hexagonal Co₂GeHf in P6₃/mmc; r²SCAN; conventional cell volume: 113.2 Å³; number of formula units Z: 2